At the MS-PBEl level, Au1 Sb1 Sn1 (space group P3m1) shows an electronic density of states near the Fermi level (within about 0.2 eV) of 0.432 states/eV per atom and a Fermi-surface average of vF of 11.26 10⁵ m/s.
At the r2SCAN level, Ga12 Rh1 Sc4 (space group Im-3m) shows a Sc 3d partial density of states at the Fermi level per eV per Sc atom of 0.42, a Rh 4d partial density of states at the Fermi level per eV per Rh atom of 0.25, a Ga 4s partial density of states at the Fermi level per eV per Ga atom of 0.046 and a Ga 4p partial density of states at the Fermi level per eV per Ga atom of 0.16.
According to the RPA on formation and cohesion (on r2SCAN's orbitals), Ca1 Ir3 Si2 (space group Imma) has an E_coh (RPA) of 6.13 eV per atom and a RPA-calculated E_form of -0.76 eV per atom.
In experiments on CuInTe2 (I-42d), the electron mass is 0.155 m_e (density-of-states, n-type, carrier concentration vs temperature) and the electron mass is 0.16 m_e (single crystal, density-of-states, from transport analysis, carrier concentration and mobility). At the r2SCAN+rVV10 level, CuAu-ordered CuInTe2 (space group P-4m2) shows an ab-plane effective electron mass of 0.11 m_0 and a c-axis electron effective mass of 0.12 m_0.
According to r2SCAN with spin–orbit coupling, Fe1 Ni1 Rh2 (space group I-4m2) has a magneto-crystalline anisotropy energy density K_MCA of -0.86 MJ/m³, a magnetic anisotropy energy (MAE) of -0.14 meV per magnetic atom and a spin magnetization of 1.21 T.
According to evGW@r2SCAN, Ir1 O4 Rb4 (space group I4/m) (remark: not the ground state) has a computed largest gap near EF of 3.707 eV and a computed energy separation between the highest filled and lowest empty states of 3.707 eV.
According to r2SCAN, SrRhCuIn (space group R3m) has an elastic stiffness constant C11 of 132 GPa, an elastic stiffness constant C12 of 81.5 GPa, an elastic stiffness constant C13 of 18.8 GPa, an elastic stiffness constant C33 of 77.6 GPa, an elastic stiffness constant C44 of 13.1 GPa and an elastic stiffness constant C14 of -1.4 GPa.
At the r2SCAN with spin–orbit coupling level, TiMn2B4 (space group Immm) shows an orbital moment μL of Ti for b-axis magnetisation of -0.008 μB.
According to r2SCAN, Au3 Pd1 Sr2 (space group Pmm2) has an elastic stiffness constant C11 of 57.6 GPa, an elastic stiffness constant C12 of 35.7 GPa, an elastic stiffness constant C13 of 36.4 GPa, an elastic stiffness constant C22 of 113 GPa, an elastic stiffness constant C23 of 88.7 GPa and an elastic stiffness constant C33 of 110 GPa.
At the AMSET without the carriers' screening of phonons (r2SCAN's bands fitted to HSE06's, with spin-orbit coupling) level, copper vanadium selenide (space group P-43m) shows an AMSET-calculated electron mobility μe at 600 K of 10 cm2/V·s, a maximum n-type power factor at 600 K (AMSET) of 20.4 μW/(cm K²), a thermoelectric power from AMSET for 10¹⁹ electrons/cm³ at 600 K of -580 μV/K, a peak n-type ZT at 600 K with an assumed lattice thermal conductivity of 0.83, an AMSET-calculated n-type mobility at 600 K along the axis with the second-highest mobility of 10 cm2/V·s and a polar optical phonon scattering rate of electrons in the pure crystal at 600 K of 47.7 per ps.
At the r2SCAN+rVV10+SOC level, C1 Si1 Ta3 (space group Cmcm) shows a formation energy from the elements of -0.71 eV per atom.
At the HSE06 level, Cl6 Li1 Ti1 Tl2 (space group C2/m) shows a highest Ti on-site moment magnitude within atom-centered spheres of 0.81 μB.